Compound & Space group & Theory & Result \\
\hline
YMgAl & P-62m & r2SCAN, for the best-conducting or the mean polarisation & lowest plasmon energy for the electric field along the most conductive direction or averaged over directions 12.59 eV \\
Mg$_{4}$N$_{2}$Te & Fd$\bar{3}$m & DFT-PBE & calculated density 3.46 g/cm³; energy relative to competing phases 134 meV atom⁻¹; cohesive energy 3.35 eV/atom \\
AlCu intermetallic & P4/nmm & DFT-PBEsol & minimum optical phonon frequency ω$_{min}$ at the Γ point (imaginary modes negative) 143.5 cm⁻¹ \\
sodium lutetium ruthenium oxide (NaLu$_{2}$RuO$_{6}$) & P2$_{1}$/c & DFT-r2SCAN & largest altermagnetic splitting between spin-up and spin-down bands 0.13 eV; average altermagnetic (AM) splitting of opposite-spin bands 0.026 eV; energy of the lowest non-altermagnetic order relative to the lowest altermagnetic order 0.8 meV per magnetic atom \\